At the DFT (r2SCAN) level, Ti6PdIn [Pm-3] shows a V_zz(Ti) of 3.07 ×10²¹ V/m², a Ti-site field-gradient asymmetry parameter of 0.84, a magnitude of C_Q(Ti) of 18.3 MHz, a highest NQR transition frequency for Ti of 3.63 MHz, a V_zz(Pd) of -0.23 ×10²¹ V/m² and a Pd-site field-gradient asymmetry parameter of 0.00.

At the r²SCAN-L level, tetragonal ZnPd5As [#123] shows an average volume per atom of 15.7 Å³/atom.